Q: What does MACE-MPA-0 (machine-learned potential) give for Cr₄Ru [I4/m]?
A: The cell volume is 121.7 Å³, the number of atoms in the cell is 10 and the volume per atom is 12.17 Å³.

Task: estimate the HSE06+D3(BJ) result for SnTi₂Se₆ [R3̄].
Answer: unit cell volume (hexagonal axes) 594.7 Å³ and number of atoms in the cell 27